With r2SCAN+rVV10, we obtain for C2TeTm2 (C2/c) a shear modulus of elasticity of 44 GPa and an elastic modulus of 113 GPa.
Calculations on NiO2 (R-3m) (at 300 K) with r2SCAN+U+rVV10 yield a cutoff frequency for 50% of the phonon heat transport in 100 nm grains of 213 cm^-1 and a cutoff frequency for 90% of the phonon heat transport in 100 nm grains of 383 cm^-1.
With r2SCAN+rVV10, we obtain for CrKRbS3 (C2/c) a calculated VBM–CBM gap of 0.59 eV.
Calculations on F and O on each other's sites in Ag2OF2 (C2/m) (charge: 0) with DFT-r2SCAN yield a swap energy ΔE_swap for two nearby atoms of 2.40 eV.
Calculations on a nearest-neighbor Y(Hf)–N(O) pair in hafnium silicate (HfSiO4) (I41/amd) with DFT-r2SCAN (remark: the host may rearrange around N_O–Y_Hf(+1)) yield a metastable transition level ε(2+/+) measured from the VBM of -0.05 eV.
With DFT-r2SCAN, we obtain for HfTiZn (P4/mmm) a perceptual lightness L* of 81, a colour parameter a* of -2, a colour coordinate b* of 2 and a colour coordinate C* (CIELAB) of 3.
With r2SCAN shifted to the HSE06 gap, we obtain for antimony trioxide (Sb2O3) (Pccn) a refractive index n (λ → ∞) of 2.16, an ion-clamped dielectric constant of 4.68, a RI at 589 nm of 2.25, a long-wavelength refractive-index anisotropy of 0.154, a birefringence at a wavelength of 589 nm of 0.177 and a constringence of 17. As measured, it has a refractive index of 2.35 (valentinite, at 589 nm, anisotropic crystal) and a size of the birefringence of 0.17 (valentinite, single crystal).
With HSE06+D3(BJ), we obtain for C4H3Cl2NS (P21/c) (at 3 GPa) an electron effective mass m* of 1.32 mₑ.
With r2SCAN + SOC, we obtain for AsCuHfSi (P4/nmm) (remark: The undoped crystal's own electrons and holes change the coefficient by 10 μV/K or more up to 10²¹ per cm³ at 300 K, up to 10²¹ at 600 K and up to 10²¹ at 900 K, and the second set's often at heavier doping and lower temperature too. Those values, of which some even have their sign reversed, hang on the overlap, and on giving electrons and holes the same relaxation time. r2SCAN can close a real gap) an undoped electrical conductivity over relaxation time along the a axis at 300 K of 330 ×10¹⁸ per Ω m s, an undoped electrical conductivity over relaxation time along the a axis at 600 K of 320 ×10¹⁸ per Ω m s, an undoped electrical conductivity over relaxation time along the a axis at 900 K of 310 ×10¹⁸ per Ω m s, an intrinsic c-axis conductivity per unit relaxation time (σc/τ) at T = 300 K of 75 ×10¹⁸ per Ω m s, an intrinsic c-axis conductivity per unit relaxation time (σc/τ) at T = 600 K of 76 ×10¹⁸ per Ω m s and an intrinsic c-axis conductivity per unit relaxation time (σc/τ) at T = 900 K of 79 ×10¹⁸ per Ω m s.
With DFT-PBEsol, we obtain for As3Ga3InP (R3m) (+2% uniaxial strain along [1-100]) a softest optical mode frequency at q = 0 (negative if unstable) of 40.42 cm^-1.
Calculations on C2Ga2Mn3Mo (P3m1) with DFT-r2SCAN yield an EFG tensor eigenvalue Vzz for Mo of 2.09 ×10²¹ V/m², a quadrupole asymmetry parameter for molybdenum of 0.00, an absolute value of the nuclear quadrupole coupling constant of molybdenum of 1.11 MHz and a highest pure quadrupole resonance frequency of molybdenum of 0.334 MHz.
Calculations on Mg3Pd2PtIn3 (P-62m) with DFT-r2SCAN yield an EFG tensor eigenvalue Vzz for Mg of -1.29 ×10²¹ V/m², a quadrupole asymmetry parameter for magnesium of 0.27, an absolute value of the nuclear quadrupole coupling constant of magnesium of 6.23 MHz, a highest pure quadrupole resonance frequency of magnesium of 1.84 MHz, an EFG tensor eigenvalue Vzz for In of 5.05 ×10²¹ V/m² and a quadrupole asymmetry parameter for indium of 0.51.